Task: estimate the DFT (r2SCAN) result for hexagonal MgIrP [P-6m2, hexagonal].
Answer: unit-cell volume (Z = 1) 50.20 Å³ and volume per atom 16.73 Å³